According to r2SCAN, Ga₄GeSb₂Se (space group I-42m, no. 121) has a valence band edge slope dE_v/dT at 300 K with fixed lattice parameters of 0.14 meV/K, a zero-point renormalization of the valence band maximum at fixed lattice parameters of 17 meV and a phonon-induced shift of the valence band top at T = 300 K in a fixed cell of 48 meV.

According to r2SCAN, zinc orthostannate (space group P4₁22, no. 91) has a valence band edge slope dE_v/dT at 300 K with fixed lattice parameters of 0.36 meV/K, a zero-point renormalization of the valence band maximum at fixed lattice parameters of 259 meV and a phonon-induced shift of the valence band top at T = 300 K in a fixed cell of 314 meV.

At the r2SCAN level, Ba₃Te₂Se (space group P-3m1, no. 164) shows a CBM shift per unit temperature at 300 K excluding lattice expansion of -0.11 meV/K, a conduction band edge shift due to zero-point motion in a fixed cell of -34 meV and a CBM renormalization at 300 K without thermal expansion of -56 meV.

At the r2SCAN level, 2H-zinc selenide shows a valence band edge slope dE_v/dT at 300 K with fixed lattice parameters of 0.17 meV/K, a zero-point renormalization of the valence band maximum at fixed lattice parameters of 34 meV and a phonon-induced shift of the valence band top at T = 300 K in a fixed cell of 71 meV.

At the r2SCAN level, α-cristobalite silica (space group P4₁2₁2, no. 92) shows a CBM shift per unit temperature at 300 K excluding lattice expansion of -0.39 meV/K, a conduction band edge shift due to zero-point motion in a fixed cell of -250 meV and a CBM renormalization at 300 K without thermal expansion of -321 meV.

According to r2SCAN, Pb2ZrTiO6 (space group I4mm) has a valence band edge slope dE_v/dT at 300 K with fixed lattice parameters of 0.34 meV/K, a zero-point renormalization of the valence band maximum at fixed lattice parameters of 134 meV and a phonon-induced shift of the valence band top at T = 300 K in a fixed cell of 200 meV.

According to r2SCAN, InGeS3 (space group P-31m) has a CBM shift per unit temperature at 300 K excluding lattice expansion of -0.28 meV/K, a conduction band edge shift due to zero-point motion in a fixed cell of -55 meV and a CBM renormalization at 300 K without thermal expansion of -111 meV.

At the r2SCAN level, calcium nitride fluoride (space group Fd-3m, no. 227) shows a valence band edge slope dE_v/dT at 300 K with fixed lattice parameters of 0.42 meV/K, a zero-point renormalization of the valence band maximum at fixed lattice parameters of 306 meV and a phonon-induced shift of the valence band top at T = 300 K in a fixed cell of 379 meV.